Task: estimate the PBEsol result for ordered InP0.6Sb0.4 (I-4m2).
Answer: volume of the conventional unit cell (20 atoms) 577.2 Å³

Task: estimate the r2SCAN result for intermetallic Sr3Au11 (Immm).
Answer: volume of the conventional unit cell 624.1 Å³, number of formula units Z 2 and volume per atom 22.29 Å³

Q: What does PBEsol give for intermetallic Ta6W5Co (Immm)?
A: The unit cell volume (24 atoms) is 387.0 Å³ and the volume per atom is 16.13 Å³.

Q: What does r2SCAN+rVV10 give for C20H8Cl2N4O4 (P21/c)?
A: The volume of the unit cell is 801.8 Å³ and the number of formula units Z is 2.

Task: estimate the r2SCAN result for intermetallic PuScSn6 (P4/mmm).
Answer: volume of the unit cell (8 atoms) 199.7 Å³

Q: What does SCAN+rVV10 give for intermetallic VMo2 (I4/mmm)?
A: The volume of the conventional unit cell is 87.91 Å³, the number of atoms in the cell is 6 and the volume per atom is 14.65 Å³.

Task: estimate the r2SCAN+rVV10 result for CsAlO2 (cesium aluminum oxide) (Fd-3m).
Answer: cell volume (Z = 8) 531.2 Å³ and volume per atom 16.60 Å³

Task: estimate the r2SCAN+rVV10 result for CsPbCl2F (Amm2).
Answer: unit cell volume 606.6 Å³, number of formula units Z 4 and volume per atom 30.33 Å³

Q: What does AM05 give for Rb3ReH6 (rubidium rhenium hydride) (Fm-3m)?
A: The cell volume V (Z = 4) is 704.6 Å³ and the volume per atom is 17.61 Å³.

Task: estimate the PET-MAD-S 1.6 (machine-learned potential) result for KLiCdS2 (P3m1).
Answer: unit cell volume (Z = 1) 116.3 Å³

Task: estimate the SevenNet-l3i5+D3(BJ) (machine-learned potential) result for BiScAl2O6 (bismuth scandium aluminum oxide) (I-42m).
Answer: cell volume V (20 atoms) 200.2 Å³ and volume per atom 10.01 Å³

Task: estimate the revPBE+D3(BJ) result for B2AlNP2 (Imm2).
Answer: cell volume 133.2 Å³ and number of atoms in the cell 12

Q: What does r2SCAN give for Pr7Pt3 (P63mc)?
A: The volume of the conventional unit cell (Z = 2) is 593.2 Å³.

Task: estimate the r2SCAN result for HgHfF6 (I4/m).
Answer: cell volume (16 atoms) 303.8 Å³

Q: What does r2SCAN give for intermetallic ZrGa3 (P63/mmc)?
A: The cell volume V (Z = 2) is 136.3 Å³.

Q: What does r2SCAN+D3(BJ) give for ZrPd2O6 (zirconium palladium oxide) (P-31m)?
A: The cell volume V is 100.9 Å³ and the number of atoms in the cell is 9.

Task: estimate the r2SCAN+U result for Zn3FeO4 (zinc iron oxide) (P21).
Answer: conventional cell volume (80 atoms) 956.0 Å³ and volume per atom 11.95 Å³

Task: estimate the r2SCAN+rVV10 result for Sr6SbP2Cl3 (C2/m).
Answer: unit-cell volume (Z = 2) 747.8 Å³

Task: estimate the r2SCAN+rVV10 result for NaSbTe2 (P-3m1).
Answer: conventional cell volume 124.9 Å³, number of formula units Z 1 and volume per atom 31.23 Å³

Q: What does EAM (force field) give for intermetallic MgFePd6 (Cmcm)?
A: The unit-cell volume is 479.6 Å³, the number of formula units Z is 4 and the volume per atom is 14.99 Å³.

Task: estimate the r2SCAN+U result for Cu5MnO4 (copper manganese oxide) (P4/mmm).
Answer: conventional cell volume 129.2 Å³ and number of atoms in the cell 10

Task: estimate the r2SCAN+SOC result for intermetallic Zr4Ti2TaBi (Amm2).
Answer: conventional cell volume (Z = 2) 338.0 Å³

Task: estimate the PBEsol result for W2Co2BAs (Pmn21).
Answer: cell volume 139.5 Å³ and number of formula units Z 2

Task: estimate the LDA result for intermetallic Co4Cu3Ag (P-6m2).
Answer: cell volume V 89.71 Å³ and number of formula units Z 1

Task: estimate the r2SCAN result for MgGe2W3O12 (R-3c).
Answer: unit cell volume (hexagonal axes) 1674 Å³ and number of formula units Z 6

Task: estimate the LAK result for CaPd2P2 (calcium palladium phosphide) (P4/mmm).
Answer: cell volume (Z = 1) 87.89 Å³ and volume per atom 17.58 Å³

Q: What does PBE+D3(BJ) give for GeSi4C7 (P-6)?
A: The cell volume V is 155.3 Å³ and the number of atoms in the cell is 12.

Q: What does r2SCAN give for CaAl2Ge2 (calcium aluminum germanide) (P-3m1)?
A: The conventional cell volume is 107.7 Å³, the number of formula units Z is 1 and the volume per atom is 21.53 Å³.

Q: What does PBE give for Nb2Se3 (niobium selenide) (P21/m)?
A: The unit-cell volume is 206.0 Å³ and the number of formula units Z is 2.

Task: estimate the r2SCAN result for Y4Zr3O12 (P-1).
Answer: unit-cell volume 251.9 Å³ and number of atoms in the cell 19

Task: estimate the PBEsol result for intermetallic Sc4Rh2CoPd (C2/m).
Answer: conventional cell volume 257.8 Å³ and number of atoms in the cell 16

Q: What does r2SCAN give for Y3In3Sb2O14 (C2/m)?
A: The unit cell volume is 560.1 Å³ and the number of formula units Z is 2.